Simulation summary

| Crystal | Space group | Theory | Result |
|---|---|---|---|
| wurtzite InN | P63mc | PBE+D3 | cell volume V (Z = 2) 64.18 Å³; volume per atom 16.04 Å³ |
| AgZnInS3 | Cm | r²SCANh | cell volume V 273.3 Å³; number of atoms in the cell 12 |
| La5PdCu2 | I4/mcm | r²SCAN | volume of the conventional unit cell 886.7 Å³; number of atoms in the cell 32 |
| V2WRu | P4/mmm | r²SCAN | unit cell volume (4 atoms) 55.40 Å³ |